Computed values

ScV0.5As0.5O4 (space group I41/amd), random alloy | HSE06 | calculated bandgap: 4.8 eV
tetragonal Zr4IrZn (space group I422) | r²SCAN | plasma frequency: 2.56 eV | Fermi velocity vF (rms): 2.33 ×10⁵ m/s | ρλ: 19.0 ×10⁻¹⁶ Ω m² | lowest plasma frequency ωp: 2.12 eV | maximum plasma frequency: 3.27 eV | ρ × λ (best axis): 12.3 ×10⁻¹⁶ Ω m²